CaYbCo4Ge4 (Cmmm, orthorhombic)
functional: MACE-MPA-0 (machine-learned potential)
conventional cell volume: 324.7 Å³
number of atoms in the cell: 20